Fe$_{5}$MoTi$_{6}$ [Immm, #71]
functional: r2SCAN
saturation magnetic polarisation J$_{s}$: 0.16 T
degree of spin polarisation at the Fermi energy: -26 %

In$_{4}$Y$_{4}$O$_{11}$ [P1, #1]
functional: HSE06
calculated electronic band gap: 2.40 eV